copper oxysulfate (space group C2/m, #12) was studied in PBE, where its unit cell volume equals 403.8 Å³ and its number of formula units Z equals 4.
LaSiP3 (space group P1, #1) was studied in r2SCAN, where its cell volume (20 atoms) equals 436.2 Å³.
Cs2N3I (space group P4/mbm, #127) was studied in r2SCAN+D3(BJ), where its conventional cell volume equals 357.7 Å³ and its number of formula units Z equals 2.
the Pd-Ni-In compound Pd2Ni3In3 (space group P-62m, #189) was studied in SOGGA11, where its volume of the conventional unit cell equals 138.1 Å³ and its number of atoms in the cell equals 8.